Calculated properties

Q: What does r2SCAN give for Na5PaS5 (space group C2/m) (at 300 K)?
A: The median heat-carrier speed in the least thermally conductive direction is 1.4 km s⁻¹ and the median relaxation time of heat-carrying phonons along the lowest-κ direction is 9.4 ps.

Task: estimate the r2SCAN result for LaAuOS (space group Cmme, no. 67) (evaluated at temperature T = 600 K).
Answer: v_median of heat carriers along the axis of largest κ 1.5 km s⁻¹ and median lifetime of the phonons responsible for heat conduction along the easiest heat-flow direction 3.4 ps

Task: estimate the r2SCAN result for W₂N (space group P6₃/mmc, no. 194) (evaluated at temperature T = 300 K).
Answer: median heat-carrier speed in the least thermally conductive direction 1.9 km s⁻¹ and median relaxation time of heat-carrying phonons along the lowest-κ direction 56 ps

Task: estimate the r2SCAN+rVV10 result for Hg₂As₃Br (space group C2/c, no. 15) (evaluated at temperature T = 600 K).
Answer: v_median of heat carriers along the axis of largest κ 1.1 km s⁻¹ and median lifetime of the phonons responsible for heat conduction along the easiest heat-flow direction 3.2 ps

Q: What does r2SCAN give for Aurivillius-phase Bi₂W₂O₉ (space group Pbcn, no. 60) (evaluated at temperature T = 300 K)?
A: The v_median of heat carriers along the axis of largest κ is 1.6 km s⁻¹ and the median lifetime of the phonons responsible for heat conduction along the easiest heat-flow direction is 2.2 ps.

Task: estimate the r2SCAN+rVV10 result for MoSeS (space group P-3m1) (at 600 K).
Answer: v_median of heat carriers along the axis of largest κ 2.8 km s⁻¹ and median lifetime of the phonons responsible for heat conduction along the easiest heat-flow direction 16 ps

Q: What does r2SCAN give for La₃Cu₃Sb₄ (space group I-43d, no. 220) (evaluated at temperature T = 600 K)?
A: The median group velocity v_g of the heat carriers is 2.2 km s⁻¹.